First-principles data

We ran r2SCAN meta-GGA on CoCu intermetallic (Pm-3m) (remark: another spin order may be lower) and found that its magnetic moment per formula unit is 1.81 μB.
When CsHBr2 (R-3m) is calculated with r2SCAN meta-GGA, the magnetic moment per formula unit is 0.00 μB.